PBEsol predicts that FrRbTiCl6 [F-43m] has a volume of the conventional unit cell (Z = 4) of 1045 Å³ and a volume per atom of 29.03 Å³. r2SCAN predicts that BaO12S4Sc2 [P-1] has a volume of the conventional unit cell of 282.6 Å³ and a number of formula units Z of 1. PBEsol gives galena (PbS) a volume of the conventional unit cell of 205.6 Å³, a number of formula units Z of 4 and a volume per atom of 25.70 Å³. r2SCAN+rVV10 predicts that AuNb2Se4 [P3m1] has a volume of the conventional unit cell of 148.5 Å³ and a number of formula units Z of 1. PBE gives the zinc scandium gallium oxide Zn2ScGa3O8 [R-3m] a volume of the conventional unit cell (hexagonal axes) of 467.6 Å³ and a number of atoms in the cell of 42. r2SCAN gives the W-Mn-Pd compound WMnPd6 [P4/mmm] a volume of the conventional unit cell of 119.0 Å³, a number of atoms in the cell of 8 and a volume per atom of 14.88 Å³. PBE predicts that ZrW5N6 [C2/m] has a volume of the conventional unit cell (24 atoms) of 265.5 Å³. GFN1-xTB (tight binding) predicts that In5P2As2Sb [R3m] has a volume of the conventional unit cell (hexagonal axes) of 856.2 Å³ and a number of atoms in the cell of 30. optB86b-vdW predicts that 1T-MnSe2 has a volume of the conventional unit cell of 59.77 Å³ and a number of atoms in the cell of 3. PET-OMat-S (machine-learned potential) predicts that the Nb-Co compound NbCo2 [Immm] has a volume of the conventional unit cell of 78.82 Å³ and a number of atoms in the cell of 6. r2SCAN gives the Mg-Cu compound MgCu5 [R32] a volume of the conventional unit cell (hexagonal axes) of 223.0 Å³ and a number of atoms in the cell of 18. r2SCAN predicts that FNU [P4/nmm] has a volume of the conventional unit cell of 88.26 Å³ and a number of formula units Z of 2. PBEsol+D3 predicts that Al2In2P3Sb [Cm] has a volume of the conventional unit cell of 386.7 Å³ and a number of atoms in the cell of 16. r2SCAN gives the lanthanum tin oxide La3SnO [Pm-3m] a volume of the conventional unit cell of 129.6 Å³ and a number of atoms in the cell of 5. GFN1-xTB (tight binding) predicts that the tungsten molybdenum rhenium sulfide W2MoReS8 [Pmm2] (remark: doubtful: it relaxed to a cell whose proportions differ from the given one's by over 8%) has a volume of the conventional unit cell (12 atoms) of 207.1 Å³ and a volume per atom of 17.25 Å³. PBE+D3(BJ) predicts that trigonal Te has a volume of the conventional unit cell of 96.22 Å³ and a number of atoms in the cell of 3.